Simulation summary

r2SCAN+rVV10 with HSE06 band edges gives a La substitutional on Ac in AcCl3 (P63/m) (in the growth that favours it most) (remark: further charges may be stable) a formation energy with Fermi level at valence band top (charge 0) of 0.02 eV.

DFT-r2SCAN predicts that RuB4 (Pmmn) has a resistivity times mean free path along worst axis of 89.9 ×10⁻¹⁶ Ω m².

DFT-r2SCAN predicts that AuCuLa2 (Pmc21) has a states at the Fermi level of 0.53 per eV per atom.

r2SCAN+rVV10 gives YEr6S8 (Fm-3m) a density of 7.03 g/cm³, an energy above competing phases of 5 meV/atom and a states at Fermi level of 0.30 per eV per atom.